DFT results

Calculations on Ba2TaN3 (space group C2/c) with r²SCAN yield a Pugh ratio (K/G) of 2.11, a speed of sound (longitudinal) of 3.99 km s⁻¹, a transverse elastic wave velocity v_t of 2.15 km s⁻¹, an average sound velocity of 2.40 km s⁻¹, a Debye temperature T_D of 262 K and a lower limit of lattice thermal conductivity of 0.62 W/mK. With HSE, we obtain for a randomly substituted solid solution of Lu₀.₅La₁.₅O₃ (space group Ia3̄, cubic) a calculated band gap in the presence of spin-orbit coupling of 4.76 eV. Calculations on the neutral point defect V_Si in Co₂MnSi (space group P4/mmm, tetragonal) (silicon chemical potential at its upper limit) with r²SCAN (remark: ends as Co on Si's site beside a vacancy of Co) yield a formation energy E_f of 3.2 eV. Calculations on Sr₂Au₄In₃ (space group Cmce, orthorhombic) with r²SCAN yield an Au 5d PDOS per atom integrated over occupied states of 9.7, an occupied Au 5d band centre relative to E_F of -4.74 eV, an In 5s PDOS per atom integrated over occupied states of 1.4, an occupied In 5s band centre relative to E_F of -5.61 eV, an In 5p PDOS per atom integrated over occupied states of 2.5 and an occupied In 5p band centre relative to E_F of -3.08 eV. Calculations on Bi₃InO₇ (space group C222₁, orthorhombic) with HSE06+SOC yield an intrinsic thermopower at 300 K of -314 uV/K, an intrinsic thermopower at 600 K of -106 uV/K and an intrinsic thermopower at 900 K of -40 uV/K. Calculations on AcAs (space group Fm3̄m, cubic) with perturbation theory (r2SCAN) yield an electronic dielectric constant supplied to AMSET of 13.4. With r²SCAN, we obtain for Ca5Cu3 (space group P4/mmm) an average interband contribution to Im(ε) in the 800–2500 nm range of 17. Calculations on K3Na3PbI8 (space group R-3m) with r2SCAN+rVV10 yield a K 3p PDOS per atom integrated over occupied states of 6.0, an occupied K 3p band centre relative to the VBM of -12.78 eV, a Pb 6s PDOS per atom integrated over occupied states of 2.0, an occupied Pb 6s band centre relative to the VBM of -6.63 eV, a Pb 6p PDOS per atom integrated over occupied states of 1.6 and an I 5p PDOS per atom integrated over occupied states of 5.6. Calculations on LiGaSi2O6 (space group C2/c) with r2SCAN shifted to the HSE06 gap yield a long-wavelength index of refraction of 1.67, a high-frequency dielectric constant ε_∞ of 2.78, a 589 nm refractive index of 1.68, an optical anisotropy Δn in the long-wavelength limit of 0.010, a birefringence at 589 nm of 0.010 and an Abbe no. of 76. Calculations on Ca₂Mn₂P₂N (space group C2/m, monoclinic) with r²SCAN yield an elastic constant C44 of 47.2 GPa, an elastic constant C55 of 51.3 GPa, an elastic constant C66 of 39.7 GPa, an elastic constant C15 of -5.6 GPa, an elastic constant C25 of 15.0 GPa and an elastic constant C35 of -11.0 GPa. With PET-OMat-S+D3(BJ) (machine-learned potential), we obtain for BeAl₂Te₄ (space group I4̄, tetragonal) an atomic volume of 28 Å³ per atom. With LAK, we obtain for Mn₄NiIn₅ (space group P4/mmm, tetragonal) an average DOS within approximately ±0.2 eV of the Fermi level of 0.565 states/eV per atom, a spin polarisation in the vicinity of the Fermi level of -44.81 % and a largest atomic spin magnetic moment of 3.968 Bohr magnetons.